{"compound": "SrCaCuGeSi2", "space_group": "Fmmm", "method": "r2SCAN meta-GGA", "Ca NQCC (absolute value) [MHz]": 0.284, "highest zero-field quadrupole resonance frequency of the Ca nuclei [MHz]": 0.057, "EFG Vzz (Cu) [×10²¹ V/m²]": 4.92, "EFG asymmetry (Cu)": 0.37, "Cu NQCC (absolute value) [MHz]": 26.2, "highest zero-field quadrupole resonance frequency of the Cu nuclei [MHz]": 13.4}
{"compound": "Cu3TaTeS3", "space_group": "R3m", "method": "r2SCAN meta-GGA", "remark": "without LO-TO splitting", "highest optical phonon frequency at Γ [cm⁻¹]": 417}
{"compound": "CoCu3In6", "space_group": "P3m1", "method": "r2SCAN meta-GGA", "elastic constant C11 [GPa]": 130, "elastic constant C12 [GPa]": 79.4, "elastic constant C13 [GPa]": 49.5, "elastic constant C33 [GPa]": 189, "elastic constant C44 [GPa]": 41.2, "elastic constant C14 [GPa]": 5.7}
{"compound": "Al0.4375Ga0.5625As/Zn0.8125Cd0.125Mg0.0625S0.125Se0.875 on Ge(110)", "method": "HSE06 with spin–orbit coupling", "valence-band offset (Al0.4375Ga0.5625As minus Zn0.8125Cd0.125Mg0.0625S0.125Se0.875) [eV]": 0.824, "calculated energy gap of Al0.4375Ga0.5625As [eV]": 1.923, "calculated energy gap of Zn0.8125Cd0.125Mg0.0625S0.125Se0.875 [eV]": 2.280}